## Pd6PtSn12 (R-3)
DFT (r2SCAN) results
energy above hull: 69 meV/atom
cohesive energy: 3.97 eV/atom
states at Fermi level: 0.37 per eV per atom
unenhanced Sommerfeld coefficient: 16.7 mJ/(mol K²)
density: 8.34 g/cm³
formation energy with spin-orbit coupling: -0.313 eV/atom

## CoPtY2 (Amm2)
DFT (r2SCAN) results
energy above hull: 98 meV/atom
cohesive energy: 5.33 eV/atom
states at Fermi level: 0.79 per eV per atom
unenhanced Sommerfeld coefficient: 7.48 mJ/(mol K²)
density: 8.20 g/cm³
formation energy with spin-orbit coupling: -0.664 eV/atom

## CsCl-type RhTi
DFT (r2SCAN) results
energy above hull: 46 meV/atom
cohesive energy: 5.83 eV/atom
states at Fermi level: 1.38 per eV per atom
unenhanced Sommerfeld coefficient: 6.48 mJ/(mol K²)
density: 8.48 g/cm³
measured: RhTi (phase not stated): Sommerfeld coefficient 4.92 mJ/(mol K²) (low-temperature specific heat), density 8.31 g/cm³

## Ba2Pd4BiAs3 (P-4m2)
DFT (r2SCAN) results
energy above hull: 46 meV/atom
cohesive energy: 3.90 eV/atom
states at Fermi level: 0.53 per eV per atom
unenhanced Sommerfeld coefficient: 12.5 mJ/(mol K²)
density: 8.42 g/cm³
formation energy with spin-orbit coupling: -0.759 eV/atom